{"compound": "TaVSn", "space_group": "#63", "method": "DFT-r2SCAN", "quadrupole coupling size (V) [MHz]": 4.72, "highest NQR line (V) [MHz]": 0.997, "field gradient Vzz (Sn) [×10²¹ V/m²]": 2.71, "field gradient's asymmetry (Sn)": 0.63}
{"compound": "C10H14CoN8O2", "space_group": "#2", "method": "r2SCAN+rVV10", "energy above hull [meV/atom]": 226, "cohesive energy [eV/atom]": 4.67, "density [g/cm³]": 1.67}
{"compound": "CdAlSbSe", "space_group": "#160", "system": "(11-20) surface, slab thickness = 15.2 Å", "method": "HSE12s", "calculated smallest direct gap [eV]": 1.718}
{"compound": "Ti3MnRu4", "space_group": "P4/mmm", "method": "DFT-r2SCAN", "log moment slope with log volume": 0.76, "hydrostatic bulk modulus [GPa]": 214}
{"compound": "Pd8Sb", "space_group": "I4/mmm", "method": "DFT-r2SCAN", "field gradient Vzz (Sb) [×10²¹ V/m²]": 2.36, "field gradient's asymmetry (Sb)": 0.00, "quadrupole coupling size (Sb) [MHz]": 31.0, "highest NQR line (Sb) [MHz]": 9.29}
{"compound": "Ca2Ni4ZnGe3", "space_group": "#115", "method": "DFT-r2SCAN", "permittivity at 633 nm (ε1)": -7.9, "permittivity at 633 nm (ε2)": 13}
{"compound": "ZnCd2STe2", "space_group": "#21", "method": "DFT-r2SCAN", "lowest optical phonon at the zone centre (negative if imaginary) [cm⁻¹]": 28.50}
{"compound": "SrSnV2O8", "space_group": "#164", "method": "DFT-r2SCAN", "mean Bader basin volume (Sr) [Å³]": 17.7, "mean Bader basin volume (Sn) [Å³]": 9.8, "mean Bader basin volume (V) [Å³]": 7.6, "mean Bader basin volume (O) [Å³]": 17.1}
{"compound": "Nb5Cr4Ru", "space_group": "#123", "method": "DFT-r2SCAN", "states at the Fermi level per eV per atom of its element (Nb 4d)": 0.39, "states at the Fermi level per eV per atom of its element (Cr 3d)": 0.82, "states at the Fermi level per eV per atom of its element (Ru 4d)": 0.29}
{"compound": "BiPdSbO6", "space_group": "#149", "system": "conduction electrons", "method": "r2SCAN with spin–orbit coupling", "remark": "The undoped crystal's own electrons and holes change the coefficient by 10 μV/K or more up to 10¹⁸ per cm³ at 900 K, and the second set's often at heavier doping and lower temperature too. Those values hang on the gap, and on giving electrons and holes the same relaxation time. r2SCAN usually makes a gap too narrow. HSE06 gives these bands a gap of 1.62 eV", "Seebeck coefficient at 600 K (doping 1e+18 per cm³) [μV/K]": -511, "Seebeck coefficient at 600 K (doping 1e+19 per cm³) [μV/K]": -316, "Seebeck coefficient at 600 K (doping 1e+20 per cm³) [μV/K]": -143, "Seebeck coefficient at 600 K (doping 1e+21 per cm³) [μV/K]": -70}
{"compound": "Sr6TiIr2O12", "space_group": "#12", "method": "DFT-r2SCAN", "magnetisation [T]": 0.081, "spin polarisation at Fermi level [%]": -100}
{"compound": "amorphous S0.67Si0.33", "method": "r2SCAN with HSE06's shift", "remark": "a learned potential made the glass; this method failed a lab check: Tauc gap, between like materials", "calculated Tauc gap [eV]": 3.619}
{"compound": "GaMoF6", "space_group": "R-3", "system": "(0001) surface, ending in half a plane of Ga over 3 F", "method": "r2SCAN+U", "surface energy [J/m²]": 1.46}
{"compound": "Ca3SbP", "space_group": "#63", "method": "r2SCAN+rVV10", "distance to the next valence band [eV]": 0.00}
{"compound": "NbSiAs", "space_group": "#129", "method": "HSE06 with spin–orbit coupling", "undoped Seebeck coefficient (300 K) [μV/K]": 2, "undoped Seebeck coefficient (600 K) [μV/K]": -10, "undoped Seebeck coefficient (900 K) [μV/K]": -16}
{"compound": "MgZn2As2", "space_group": "#73", "method": "Boltzmann equation in r2SCAN", "mean lattice thermal conductivity at 300 K by the Boltzmann equation in r2SCAN [W/(m K)]": 1.58, "lattice thermal conductivity in its worst direction at 300 K by the Boltzmann equation in r2SCAN [W/(m K)]": 1.50, "ratio of the best direction's lattice thermal conductivity to the worst's at 300 K by the Boltzmann equation in r2SCAN": 1.14, "mean width of the phonons, as a share of their frequency, at 300 K by the Boltzmann equation in r2SCAN [%]": 4.93, "share of the lattice thermal conductivity that is tunnelling between modes at 300 K by the Boltzmann equation in r2SCAN [%]": 24.70}